Within DFT (r2SCAN), Li2BaCrO4 (I-42m) (spins 90° spiral) is found to have a calculated electronic band gap of 1.73 eV.
Within HSE06+D3, Cs2NaLi4SbTe2 (P4/nmm) is found to have a ΔHf of -1.04 eV atom⁻¹.
Co3LaGe2 (P6_3/mmc) was studied in DFT (r2SCAN), where its average Bader volume per La atom equals 22.7 Å³, its average Bader volume per Co atom equals 12.9 Å³ and its average Bader volume per Ge atom equals 19.1 Å³.
The neutral oxygen vacancy in BeZn2MgO4 (I-42m) was studied in DFT (r2SCAN), where its change in net magnetic moment per vacancy equals 0.00 μB.
a (100)-oriented CuPd2La2 surface (Immm) (4.5 Å thick film) was studied in HISS+SOC, where its calculated electronic band gap equals 0.00 eV.
Zn3Pd4 (R-3) was studied in DFT (r2SCAN), where its minimum Pd–Zn interatomic distance equals 2.59 Å and its distance between nearest palladium atoms equals 2.65 Å.
AuNi3Ca2 (R-3m) was studied in vdW-DF-C09, where its density of electronic states g(E) within roughly 0.2 eV on either side of the Fermi level equals 0.819 states/eV per atom.
Ru3PaH (Pm-3m) was studied in DFT (r2SCAN), where its minimum Ru–H interatomic distance equals 2.03 Å and its minimum Pa–Ru interatomic distance equals 2.87 Å.
Al6PdMg2 (P-3m1) was studied in DFT (r2SCAN), where its principal component of the electric field gradient at the magnesium site equals 0.78 ×10²¹ V/m², its η of the EFG at Mg equals 0.00, its magnitude of e²qQ/h at the Mg site equals 3.77 MHz, its highest NQR transition frequency for Mg equals 1.13 MHz, its principal component of the electric field gradient at the palladium site equals -2.88 ×10²¹ V/m² and its η of the EFG at Pd equals 0.00.
Within r2SCAN+U, the (100) surface of VO2 (Pca21) (ending in O over O and V, from the bulk band edges) is found to have a conduction band minimum below the vacuum level of 6.89 eV.
PaRb3O4 (Cmmm) was studied in DFT (r2SCAN), where its me* equals 0.75 m_e.
A lithium substitutional on magnesium in 1:2 ordered perovskite barium magnesium tantalum oxide (under the most favorable growth conditions for the defect) was studied in r2SCAN with HSE06 band edges, where its formation energy in the +2 charge state with the Fermi level at the valence band maximum equals 0.03 eV, its formation energy in the 0 charge state with the Fermi level at the valence band maximum equals 1.23 eV and its formation energy in the -1 charge state with the Fermi level at the valence band maximum equals 1.90 eV.
Within DFT (r2SCAN), ScCu4S4 (I-42m) is found to have a ħω_p of 2.24 eV, a Fermi velocity vF (rms) of 2.33 ×10⁵ m/s, an interconnect figure of merit ρλ of 23.9 ×10⁻¹⁶ Ω m², a lowest Drude plasma frequency of 2.23 eV, a largest principal plasma frequency of 2.25 eV and a product of resistivity and electron mean free path along the most favourable axis of 23.4 ×10⁻¹⁶ Ω m².
Within hybrid DFT (HSE06), interstitial Rh in RhSF (P3m1) is found to have a triple donor level (3+/2+) above Ev of 0.25 eV, a triple donor level (3+/2+) below Ec of 1.80 eV, a double donor level (2+/+) above Ev of 0.80 eV, a double donor level (2+/+) below Ec of 1.24 eV, a donor level (+/0) above Ev of 1.64 eV and a donor level (+/0) below Ec of 0.40 eV.
ZnIrNiTa (I-4m2) was studied in DFT (r2SCAN), where its bare intraband plasma frequency ħω_p equals 1.76 eV, its lowest plasmon frequency equals 16.87 eV, its total solar absorptance of an opaque surface equals 44 %, its daylight transmission at 10 nm thickness equals 14 %, its hyperbolic bandwidth equals 0.00 eV and its absorptive part ε2 of the interband dielectric function averaged from 800 to 2500 nm equals 37.
Within r2SCAN+rVV10, FeC4PH12Br4 (F-43m) is found to have an average Bader volume per Fe atom of 12.5 Å³, an average Bader volume per C atom of 13.2 Å³, an average Bader volume per P atom of 6.2 Å³, an average Bader volume per H atom of 6.4 Å³ and an average Bader volume per Br atom of 39.5 Å³.
Ca4SmO(BO3)3 (Cm) was studied in DFT (r2SCAN) (remark: signs depend on the cell's orientation), where its electrooptic constant r11 equals 0.89 pm/V, its electrooptic constant r13 equals 0.72 pm/V, its electrooptic constant r23 equals -0.69 pm/V and its electrooptic constant r51 equals 0.35 pm/V.
Within HSE06+D3, CO2-III (Cmce) (at 6 GPa) is found to have a calculated minimum direct energy gap of 9.331 eV.
BaAl4S7 (Pmn21) was studied in DFT (r2SCAN) (remark: signs depend on the cell's orientation), where its SHG tensor component d33 equals -5.24 pm/V, its SHG tensor component d31 equals 2.59 pm/V and its SHG tensor component d32 equals 1.93 pm/V.
Fe on Al's site in SrAl2Se4 (Cccm) was studied in r2SCAN+rVV10 with HSE06 band edges, where its photoluminescence linewidth at room temperature for recombination of a valence-band hole with the defect in charge state -1 equals 0.33 eV.
PdNb3 (Pm-3n) was studied in DFT (r2SCAN) (remark: without LO-TO splitting), where its highest Γ-point phonon frequency equals 244 cm-1.
Within DFT (r2SCAN), KCuPuS3 (Cmcm) is found to have a principal component of the electric field gradient at the potassium site of -0.55 ×10²¹ V/m², a η of the EFG at K of 0.16, a magnitude of e²qQ/h at the K site of 0.797 MHz, a highest NQR transition frequency for K of 0.400 MHz, a principal component of the electric field gradient at the copper site of -0.71 ×10²¹ V/m² and a η of the EFG at Cu of 0.67.
Within r2SCAN+U+rVV10, Mn2AgCsCl6 (C2/c) is found to have an average net Bader charge per Cs atom of 0.88 e, an average net Bader charge per Ag atom of 0.62 e, an average net Bader charge per Mn atom of 1.44 e and an average net Bader charge per Cl atom of -0.73 e.
Within PET-MAD-S 1.6 (machine-learned potential), Cd4SnSeTe4 (I4/mmm) is found to have an elastic stiffness constant C44 of 21.19 GPa, a Poisson's ratio (Voigt–Reuss–Hill average) of 0.289, a longitudinal wave speed cL in a polycrystal of 3.468 km s⁻¹, a polycrystalline shear wave velocity of 1.888 km s⁻¹ and a Debye temperature from elastic constants of 206.7 K.